Within r²SCAN, the barium–scandium anti-site defect pair in Ba3O6Sc2 in I4/mmm, #139 (charge: 0) is found to have a total energy change on exchanging the positions of two nearby atoms of 2.99 eV. Within r²SCAN, In and Pt on each other's sites in SrPtIn2 in Cmcm (charge: 0) is found to have a total energy change on exchanging the positions of two nearby atoms of 1.54 eV. Within r²SCAN, the lithium–tantalum anti-site defect pair in Li7O6Ta in R3, #146 (charge: 0) is found to have a total energy change on exchanging the positions of two nearby atoms of 2.53 eV.